First-principles data

HSE06 run on Ti2V2O7 [C2/m] finished: size of the largest magnetic moment inside any vanadium atomic sphere = 1.54 μ_B
r2SCAN run on Li2PtO3 [C2/m, no. 12] finished: average distance between Pt and its 6 nearest neighbours = 2.030 Å
AMSET without the carriers' screening of phonons (r2SCAN's bands fitted to HSE06's, with spin-orbit coupling) run on Ca2P2Se6 [P21/c, no. 14] finished: μ_e (AMSET, 600 K) = 2 cm2/V·s, (S²σ)_max (n-type, T = 600 K, AMSET) = 4.5 μW/(cm K²), thermoelectric power from AMSET for 10¹⁹ electrons/cm³ at 600 K = -511 μV K⁻¹, peak n-type ZT at 600 K with an assumed lattice thermal conductivity = 0.24, AMSET electron mobility along the second-best axis at 600 K = 1 cm2/V·s, inverse electron lifetime due to polar phonons in the impurity-free crystal at 600 K = 452.7 per ps
PBEsol run on Cu2Ga2Te3S [C2] finished: mean atomic volume = 24.4 A^3/atom
r2SCAN run on TiTa3Mo [Cm, no. 8] finished: width of the hyperbolic region = 0.00 eV, mean imaginary part of the interband dielectric function from 800 to 2500 nm = 55
HSE06 run on Si3As4 [C2/m, no. 12] finished: calculated VBM–CBM gap = 1.33 eV
HSE06 run on NiC4O4·4H2O [C2/c, no. 15] finished: ε_∞ = 2.64, real part of the refractive index = 1.62, birefringence Δn = 0.269, electronic zero-frequency reflectivity R(0) = 0.057, α_el = 15.8 Å³ per formula unit
HSE06 run on Ba2Sr2SbBiO [I4mm], 1 + 1 superlattice finished: calculated VBM–CBM gap = 1.14 eV
r2SCAN+rVV10 run on Rb4U3PuSe8 [R-3m] finished: D(E_F) = 0.19 per eV per atom
r2SCAN with HSE06 band edges run on HfSnSi2O7 [C2, no. 5] (remark: only lower bounds) finished: p-type limit of E_F − E_V = 1.14 eV, n-type Fermi-level limit below the conduction band edge = 2.26 eV
r2SCAN shifted to the HSE06 gap run on Na3OsO5 [P3121] finished: refractive index for 589 nm light polarised normal to the c axis = 1.82, refractive index for 589 nm light polarised parallel to the c-axis = 2.27
r2SCAN+U run on GdCrIrO6 [P-31c] finished: formation enthalpy = -2.14 eV per atom
r2SCAN run on Y8GeSi3Se4 [R-3m] finished: Si 3p electron count per atom (filled states) = 3.3, occupied Si 3p band center relative to the Fermi level = -1.32 eV, Se 4p electron count per atom (filled states) = 4.7, occupied Se 4p band center relative to the Fermi level = -3.95 eV
r2SCAN run on Sr3PdSn3Bi2 [P31m, no. 157], neutral Sn vacancy (V_{Sn}), periodic cell with 27 atoms finished: average DOS within approximately ±0.4 eV of the Fermi level = 0.410 states/eV per atom
HISS run on TiV3C2Ge2 [P3m1, no. 156] finished: average DOS within approximately ±0.4 eV of the Fermi level = 0.363 states/eV per atom
r2SCAN run on Ti4W2C3P3 [C2/c, no. 15] finished: interband ε_2 at 3 eV = 15, interband ε_2 at 5 eV = 11
r2SCAN run on Cu2ZnGeTe2S2 [C2, no. 5] finished: modulus of rigidity (G) = 30.9 GPa, Young's modulus E = 80.1 GPa, Poisson's ratio = 0.30, density = 5.39 g/cc, hydrostatic bulk modulus = 66.2 GPa, A^U = 0.80
r2SCAN+D3(BJ)-ATM run on BaBiAsO6 [P312, no. 149] finished: lowest q = 0 optical phonon frequency ν_opt (minus sign if imaginary) = 92.78 1/cm, one-third of the trace of the high-frequency dielectric tensor = 3.811, long-wavelength index of refraction (isotropic average) = 1.952, refractive index difference n_e − n_o = -0.277
HSE06 run on CdZn4S2Se3 [R3m, no. 160] finished: calculated smallest direct gap = 2.296 eV
r2SCAN run on SnB4O7 [Pmn21, no. 31] finished: average frequency weighted by the Sn partial VDOS = 105 1/cm, average frequency weighted by the B partial VDOS = 831 1/cm, average frequency weighted by the O partial VDOS = 595 1/cm
MACE-MPA-0 (machine-learned potential) run on MoTlO4 [Cmmm, no. 65] finished: K_0 = 161 GPa
r2SCAN+rVV10 shifted to the HSE06 gap run on SrGa4Se7 [Pmn21, no. 31] finished: threshold energy for direct absorption of 1 per micrometer = 2.91 eV, calculated absorption onset relative to the band gap = 0.15 eV, threshold energy for direct absorption of 10 per micrometer = 3.31 eV, direct optical absorption coefficient α at λ = 589 nm = 0.00 per μm, theoretical maximum power conversion efficiency of a 0.5 μm thick solar cell from direct absorption = 5.7 %
r2SCAN+rVV10 run on Ag3SF6 [Cmc21, no. 36] finished: D(E_F) = 0.030 per eV per atom
r2SCAN run on SrCaCu2O4 [I4/mmm, no. 139] finished: density of states effective mass for electrons = 1.7 m_0, effective conduction band density of states (300 K) = 5.4e+19 per cm³, gap to the next-higher conduction band in the same spin channel = 4.15 eV, m_h* = 0.46 m_0, effective hole mass for density of states calculations = 3.8 m_0, 300 K effective density of valence-band states N_V = 1.9e+20 per cm³
r2SCAN run on La3ScGe3 [Cc, no. 9] finished: calculated VBM–CBM gap = 0.00 eV
r2SCAN+rVV10 with HSE06 band edges run on Os(0001) on Al2SiO5(101) (andalusite structure) finished: barrier height Φ_Bn = 3.01 eV
r2SCAN+rVV10 run on C17H16ClNO [P21, no. 4] finished: N 2p electron count per atom (filled states) = 3.8, normalized first moment of the occupied N 2p projected density of states about the VBM = -5.52 eV, Cl 3p electron count per atom (filled states) = 5.1, normalized first moment of the occupied Cl 3p projected density of states about the VBM = -3.41 eV
r2SCAN+rVV10 run on Sb3Te2S [P-3m1, no. 164] finished: K_0 = 31 GPa
PET-MAD-S 1.6 (machine-learned potential) run on Ag3AuSe2 [R32], -2% uniaxial strain along [11-20] finished: strain energy per atom = 0.609 meV per atom, uniaxial stress (+ tensile, − compressive) = -0.388 GPa
a hydrogen-like model (on r2SCAN's band mass) run on wurtzite SiC, Ga interstitial (Ga_{i}) (remark: a hydrogen-like estimate) finished: donor energy level below the bottom of the conduction band = 0.05 eV
r2SCAN with HSE06 band edges run on α-quartz SiO2 [P3221, no. 154], Al atom occupying a Si lattice site (Al_{Si}) (remark: further charges may be stable) finished: (-/0) level relative to the valence band maximum = 2.55 eV, (-/0) level's depth below the conduction band minimum = 5.23 eV
perturbation theory (r2SCAN) run on AlSiS [R-3m], temperature: 900, bands: hse06, carriers: electrons, doping: 19 finished: high-frequency dielectric constant ε_∞ used in the AMSET calculation = 6.6